Computed values

According to r2SCAN with HSE06 band edges, Ti on the Nb site in double perovskite barium indium niobate (remark: further charges may be stable) has a (+/0) donor level below the conduction band of 4.35 eV, a (0/-) acceptor level above the valence band of 0.95 eV and a (0/-) acceptor level below the conduction band of 4.17 eV.
At the r²SCAN level, tetragonal Nb2Cu (P4/nmm, #129) shows a bulk modulus B0 of 175 GPa.
According to r²SCAN, Hf3GaC2 (P63/mmc) has a bulk modulus B0 of 170 GPa.
At the r²SCAN level, tetragonal MgPd9Sb2 (P4/mmm, #123) shows a Mg-site Vzz of 0.30 ×10²¹ V/m², an electric field gradient asymmetry η at the magnesium nucleus of 0.00, an abs(CQ) for Mg of 1.43 MHz, a position of the highest-frequency peak in the magnesium NQR spectrum of 0.430 MHz, a Sb-site Vzz of 0.50 ×10²¹ V/m² and an electric field gradient asymmetry η at the antimony nucleus of 0.00.
According to r2SCAN shifted to the HSE06 gap, TlCaRhF6 (Imma) has a refractive index n (λ → ∞) of 1.61, an electronic contribution to the dielectric constant of 2.60, an index of refraction at 589 nm of 1.64, a Δn(λ → ∞) of 0.071, a refractive-index anisotropy at 589 nm of 0.099 and an Abbe value of 29.
According to r²SCAN, orthorhombic Ti3O2NF3 (Cmmm, #65) has a minimum plasma frequency over polarization directions of 2.65 eV, a ratio of the second-largest to the largest principal plasma energy of 0.51, a flat-surface solar absorptance of 56 %, a plasmonic figure of merit −ε′/ε″ at 555 nm of 0.00 and a reflectance at 555 nm of 25 %.
At the r2SCAN+rVV10 level, hexagonal Ru5Ni (P-6m2, #187) (+3.6% axial strain in the [1-100] direction) shows a cell volume per atom of 13.2 A^3/atom.
At the HSE06 level, Mg3CdZn2O6 (P3m1) (remark: doubtful: it includes the strain energy of another functional's geometry) shows a formation enthalpy of -2.04 eV per atom.
At the r2SCAN with HSE06 band edges level, Li on the Hg site in monoclinic Ag4HgGe2S7 (Cc, #9) (optimal growth conditions for forming the defect) shows a formation energy at the VBM for charge state +1 of 1.12 eV, a formation energy at the VBM for charge state 0 of 0.69 eV and a formation energy at the VBM for charge state -1 of 0.78 eV.
According to r2SCAN+U, cubic Rb3CrF6 (Fm-3m, #225) has a NV (300 K) of 4.6e+21 per cm³, a separation of the two highest valence bands in the VBM spin channel of 0.00 eV and an energy offset to the valence-band maximum of the other spin channel of 2.41 eV.
At the r²SCAN level, HfCuSiAs (P4/nmm) shows a maximum ρλ over the transport axes of 70.8 ×10⁻¹⁶ Ω m².
At the r²SCAN level, cubic MnCo (Pm-3m, #221) shows a magnetic moment of 2.02 μB per atom.
At the r2SCAN+rVV10 level, trigonal TlPbDyBr6 (P-31c, #163) (remark: 4f levels left out) shows an E_above_hull of 30 meV atom⁻¹, a calculated density of 5.27 g/cc and a formation energy with SOC of -1.447 eV per atom.
According to r2SCAN+D3(BJ), hexagonal GeSiC2 (P-6m2, #187) (-1% axial strain in the [11-20] direction) has an E_strain of 2.159 meV atom⁻¹ and a uniaxial stress (tension positive) of -4.555 GPa.
According to r2SCAN+U, orthorhombic RbVF4 (Cmmm, #65) has an E_above_hull of 28 meV atom⁻¹ and a calculated density of 3.61 g/cc.
At the r2SCAN+rVV10 level, AlAs (110) (F-43m) covered by Ga2O3 (100) (C2/m) shows an interface separation energy of 0.674 J/m2, a shortest interatomic distance across the interface of 1.85 Å and a dipole potential step across the interface of -0.571 eV.
According to r²SCAN, tetragonal CaCu2BS4 (I-42m, #121) has an optical absorption per unit volume of a small spherical particle in water between 400 and 700 nm of 4.0 μm²/μm³ and an optical absorption per unit volume of a small spherical particle in water between 700 and 1350 nm of 15 μm²/μm³.
At the r²SCAN level, Y2Pt2Si3 (Cmcm) (remark: metallic, and in good metals electrons carry most of the heat) shows a K/G of 1.71, a longitudinal sound velocity of 5.40 km s⁻¹, a sound velocity vT (shear mode) of 3.09 km s⁻¹, an average sound velocity of 3.44 km s⁻¹, a Debye temp. of 391 K and a κ_min of 0.94 W/m-K.
According to rev-vdW-DF2, orthorhombic AuSnSb2 (Cmmm, #65) (1 GPa) has a lowest optical phonon frequency at Γ (imaginary shown as negative) of 44.03 1/cm.
At the HSEsol level, Fe2In3 (P-3m1) shows a lowest optical phonon frequency at Γ (imaginary shown as negative) of -223.4 1/cm.
According to r²SCAN, orthorhombic LaAg5Al2 (Immm, #71) has a 5d-projected local density of states at the Fermi level per eV per lanthanum atom of 0.87, a 4f-projected local density of states at the Fermi level per eV per lanthanum atom of 0.10, a 4d-projected local density of states at the Fermi level per eV per silver atom of 0.059 and a 3p-projected local density of states at the Fermi level per eV per aluminum atom of 0.61.
According to r2SCAN + spin-orbit coupling, free carriers (electrons) in L12 LuAl3 (remark: The undoped crystal's own electrons and holes change the coefficient by 10 μV/K or more up to 10²¹ per cm³ at 300 K, up to 10²¹ at 600 K and up to 10²¹ at 900 K, and the second set's often at heavier doping and lower temperature too. Those values, of which some even have their sign reversed, hang on the overlap, and on giving electrons and holes the same relaxation time. r2SCAN can close a real gap. HSE06 gives these bands no gap) has a highest power factor normalised by the relaxation time at 900 K of 0.00061 ×10¹⁰ W/(m K² s).
At the r²SCAN level, the (111) surface of Co5Ni2 (C2/m) shows a WF of 4.49 eV.
At the HSE06 level, Ta on Sn's site next to a vacancy of O in rutile SnO2 (P42/mnm) (remark: shallow levels aren't counted) shows a most positive stable net charge of 3 e and a lowest charge at which the defect is stable of 1 e.